DFT results

Task: estimate the GGA-PBEsol result for TaRuBa2O6 (Fm-3m).
Answer: total spin moment 0.82 μB per formula unit

Task: estimate the r²SCAN result for Fe3Pt2Ga (Immm).
Answer: total magnetic moment 9.22 μB per formula unit

Task: estimate the r²SCAN+rVV10 result for Ba2AuInO5 (P4/mmm).
Answer: total spin moment 0.00 μB per formula unit

Q: What does r²SCAN give for V5Si6As4 (Cmm2)?
A: The total magnetic moment per formula unit is 0.00 μB.

Q: What does r²SCAN give for Mo2CrRbO8 (P-3) (remark: the magnetic order is undecided)?
A: The magnetic moment per formula unit is 0.00 μB.

Q: What does GGA-PBEsol give for Rh2MnTi (P4/mmm) (remark: not the ground state)?
A: The total spin moment per formula unit is 4.06 μB.

Task: estimate the WC result for RhCoAl2 (P4/mmm).
Answer: magnetic moment 0.22 μB per formula unit

Q: What does r²SCAN give for SnMgO3 (R3m)?
A: The magnetic moment is 0.00 μB per formula unit.

Task: estimate the GGA-PBE result for B2P (R32).
Answer: magnetic moment 0.00 μB per formula unit

Task: estimate the GGA-PBEsol result for Ta2Cr3Co (R-3m) (remark: doubtful).
Answer: total spin moment 0.78 μB/formula unit

Task: estimate the r²SCAN+rVV10 result for NaAcS2 (R-3m).
Answer: net magnetic moment 0.00 μB per formula unit

Q: What does r²SCAN+rVV10 give for HfRaSeS2 (I4/mcm)?
A: The net magnetic moment per f.u. is 0.00 μB.

Q: What does r²SCAN give for Pd5Ba (P6/mmm)?
A: The magnetic moment is 0.00 μB/formula unit.

Q: What does r²SCAN+U give for FeMoO4 (I41md)?
A: The total magnetic moment per formula unit is 0.00 μB.

Task: estimate the r²SCAN+rVV10 result for inverse perovskite Ba3GeO (Pnma).
Answer: magnetic moment 0.00 μB per formula unit

Task: estimate the r²SCAN result for Fe2AsSe3 (Pm).
Answer: net magnetic moment 0.00 μB/formula unit

Q: What does r²SCAN give for Hf2In2N (P-6m2)?
A: The total spin moment is 0.00 μB/formula unit.

Task: estimate the vdW-DF2 result for MnB2 (P6/mmm).
Answer: magnetic moment 0.00 μB per formula unit

Q: What does r²SCAN give for CoGa3(BO3)4 (P-1)?
A: The magnetic moment is 0.00 μB/formula unit.

Q: What does DFT-LDA give for VCo (Pm-3m)?
A: The magnetic moment per formula unit is 1.64 μB.

Task: estimate the rev-vdW-DF2 result for MnPS3 (C2/m).
Answer: magnetic moment 0.00 μB per formula unit

Task: estimate the revPBE result for Heusler AlHfNi2 (Fm-3m).
Answer: magnetic moment 0.00 μB/formula unit

Q: What does GGA-PBE give for Ni6CoPt (P4/mmm) (remark: another spin order may be lower)?
A: The total magnetic moment is 5.8 μB per formula unit.

Task: estimate the r²SCAN+rVV10 result for Sr2(CN2)F2 (P-3m1).
Answer: magnetic moment 0.00 μB per formula unit

Task: estimate the r²SCAN result for NaAgMnF6 (P42nm) (remark: another spin order may be lower).
Answer: total magnetic moment 3.00 μB per formula unit

Q: What does r²SCAN+U+rVV10 give for Ni4(PO4)3 (I-42d) (remark: the magnetic order is undecided)?
A: The magnetic moment per formula unit is 7.00 μB.

Q: What does GGA-PBE give for Zr2CH (Fd-3m)?
A: The magnetic moment is 0.00 μB per formula unit.

Q: What does HSE give for WO3 (Pnma)?
A: The total spin moment is 0.00 μB per formula unit.

Q: What does r²SCAN give for La2CaSr (R3m)?
A: The total magnetic moment is 0.2 μB per formula unit.

Task: estimate the r²SCAN+rVV10 result for SnO4Se (Pc).
Answer: net moment per formula unit 0.00 μB

Q: What does GGA-PBE give for CrHg2Ge2 (Imm2) (remark: another spin order may be lower)?
A: The net magnetic moment is 3.81 μB/formula unit.

Task: estimate the GGA-PBE result for Co3Fe5Nb4 (P63/mmc) (remark: another spin order may be lower).
Answer: total magnetic moment 6.78 μB/formula unit